Computed values

compound	symmetry	functional	result
NbAu	Cmme	PET-MAD-S 1.6 (machine-learned potential)	unit-cell volume (8 atoms) 142.8 Å³; volume per atom 17.85 Å³
CrTh$_{2}$N$_{3}$	Immm	r2SCAN+rVV10	cell volume V (Z = 2) 174.4 Å³
V$_{2}$Cu$_{3}$Ir$_{3}$	P$\bar{6}$m2	PET-MAD-S 1.6 (machine-learned potential)	volume of the unit cell 104.5 Å³; number of atoms in the cell 8
PbZnTe$_{2}$	R$\bar{3}$m	DFT-PBE	cell volume V (hexagonal axes) 351.7 Å³; number of atoms in the cell 12
ordered Hf$_{0.5}$Ti$_{0.5}$SiO$_{4}$	Pmmm	DFT (r2SCAN)	unit cell volume (12 atoms) 116.7 Å³
DySBr	Pmmn	r2SCAN+D4	cell volume (Z = 2) 177.2 Å³
Sn$_{2}$GeTe$_{3}$	P$\bar{3}$m1	PET-OMAD-S (machine-learned potential)	volume of the unit cell 174.5 Å³; number of formula units Z 1
MnH₆C₂P₂O₆	P-1, no. 2	DFT (r2SCAN)	unit cell volume 325.7 Å³; number of formula units Z 2